Simulation summary

DD-RSH-CAM gives a Si atom occupying an Al lattice site in Cu2Al2SeS3 [C2] (remark: further charges may be stable) a (-1/+1) CTL above the VBM of 2.76 eV and a (-1/+1) CTL below the CBM of 0.85 eV.

DFT-r2SCAN predicts that InPbSb [P63mc] (remark: without LO-TO splitting) has a highest optical phonon frequency at Γ of 118 cm^-1.

HSE06+BSE predicts that a two-dimensional crystal of ordered In0.5Ga0.5Se [Pmma] (1L) has a binding energy of the lowest Q = 0 exciton of 0.520 eV.

r2SCAN+rVV10 predicts that amorphous germanium-tellurium-sulfur (21 at.% Ge, 45 at.% Te and 34 at.% S) (remark: a learned potential made the glass) has a material density of 4.402 g/cm3, a tensile modulus of 19.204 GPa, an average atomic coordination of 2.487, an average nearest-neighbor bond length of 2.474 Å and a formation energy per atom (E_form) of -0.097 eV per atom.

r2SCAN+U predicts that NiCoF4 [Cmmm] has a dNN(Ni–F) of 1.99 Å and a dNN(Co–F) of 2.03 Å.

r2SCAN with HSE06 band edges gives a vacancy on the La sublattice in La2MgTiO6 [P21/c] (optimal growth conditions for forming the defect) (remark: further charges may be stable) a charge-state -3 formation energy (EF at the VB maximum) of 8.38 eV.

PET-MAD-S 1.6 (machine-learned potential) gives NaTlI2 [R3m] an enthalpy of formation of -1.20 eV per atom.

r2SCAN with spin–orbit coupling predicts that Ag2InBS4 [I-4] has an intrinsic charge-carrier density (ni, 900 K) of 8.3e+15 cm⁻³.

DFT-HSE06 predicts that Be4SiC3 [R-3m] has a theoretical Eg (direct) of 4.26 eV.

PET-OMAD-S (machine-learned potential) gives In2Ga4Sb5P [Cm] a Hill shear modulus of 22.41 GPa, an E_VRH of 58.26 GPa, an ω_max(Γ) of the simulation cell of 319.9 cm^-1, a ΔE_mix vs. Cmc21 InGa2P3 and Cmc21 InGa2Sb3 of 24.61 meV/atom, a Poisson's ratio from the Hill-averaged bulk and shear moduli of 0.300 and a HV (empirical estimate) of 3.384 GPa.

r2SCAN+U predicts that CaV(PO4)2 [C2/m] has an enthalpy of formation of -2.77 eV per atom.

r2SCAN+rVV10 gives amorphous Nb26.8Si2O71.1 (remark: a learned potential made the glass) a harmonic cV at 100 K of 0.205 kJ/(kg K), a harmonic cV at 150 K of 0.308 kJ/(kg K), a harmonic cV at 200 K of 0.388 kJ/(kg K), a harmonic cV at 250 K of 0.448 kJ/(kg K), a harmonic cV at room temperature of 0.494 kJ/(kg K) and a harmonic cV at 400 K of 0.555 kJ/(kg K).